Simulation summary

## MnPt5 (No. 12)
PBEsol+SOC results
remark: not the ground state
total magnetic moment: 4.21 μB per formula unit

## CsNa4PbSb (No. 160)
r²SCAN results
total magnetic moment: 0.00 μB per formula unit

## FeAlF5 (No. 63)
r2SCAN+U results
total magnetic moment: 0.00 μB per formula unit

## Co10GaB3 (No. 225)
r²SCAN results
total magnetic moment: 12.67 μB per formula unit

## URhPdGaGe (No. 129)
r²SCAN results
total magnetic moment: 0.00 μB per formula unit

## CaLaCr2O6 (No. 31)
r2SCAN+U results
total magnetic moment: 0.00 μB per formula unit

## MnCoB2 (Amm2)
rSCAN results
total magnetic moment: 2.41 μB per formula unit

## LiSr3Ni2N3 (Cccm)
r²SCAN results
total magnetic moment: 0.00 μB per formula unit